Simulation summary

When Co1 Cu2 O2 Se2 Sr2 in I4/mmm is calculated with GGA-PBEsol, the unit cell volume is 288.1 Å³, the number of formula units Z is 2 and the volume per atom is 16.00 Å³. We ran HSE on Cr4 Mo1 in R-3m and found that its unit cell volume (hexagonal axes, 15 atoms) is 180.9 Å³. When Pd1 Ru1 Zr2 in P4/mmm is calculated with r²SCAN, the volume of the unit cell is 71.80 Å³ and the number of formula units Z is 1. We ran r2SCAN+U on Mn2 O12 S3 in R-3 and found that its cell volume V (hexagonal axes) is 1309 Å³ and its number of formula units Z is 6. When Ag2 Au1 Rb1 S2 in C2/m is calculated with r2SCAN+rVV10, the volume of the conventional unit cell (Z = 2) is 317.5 Å³. We ran optPBE-vdW on Mg4 O8 Si1 Sn1 in P3m1 and found that its conventional cell volume is 162.5 Å³ and its number of formula units Z is 1. We ran PET-OMat-S+D3(BJ) (machine-learned potential) on InSbS3 in Cmc21 and found that its conventional cell volume (20 atoms) is 467.4 Å³. We ran GFN1-xTB (tight binding) on Ge and found that its volume of the unit cell (8 atoms) is 195.2 Å³. When Ta2AsP in Imm2 is calculated with GGA-PBE, the volume of the unit cell is 134.2 Å³, the number of atoms in the cell is 8 and the volume per atom is 16.77 Å³. We ran r²SCAN on Al1 In2 O6 Sc1 in R3 and found that its conventional cell volume (hexagonal axes) is 336.9 Å³, its number of formula units Z is 3 and its volume per atom is 11.23 Å³. When ilmenite-type ZnTiO3 in R-3 is calculated with GGA-PBE, the unit cell volume (hexagonal axes, 30 atoms) is 320.4 Å³. We ran r²SCAN on Cu2 Sm1 Sn2 in P4/nmm and found that its cell volume V (10 atoms) is 205.6 Å³ and its volume per atom is 20.56 Å³. When Al2 Ge1 Si1 Te6 in Cm is calculated with r2SCAN+rVV10, the unit cell volume (20 atoms) is 591.6 Å³. When Hg1 Te1 in F-43m is calculated with PET-OMat-S (machine-learned potential), the unit cell volume (8 atoms) is 296.6 Å³. We ran GGA-PBEsol on NiCo2Ge2 in Pmma and found that its unit cell volume (10 atoms) is 121.4 Å³ and its volume per atom is 12.14 Å³. When Ag2PdI6 in P-31m is calculated with r2SCAN+rVV10, the unit-cell volume is 281.1 Å³ and the number of formula units Z is 1.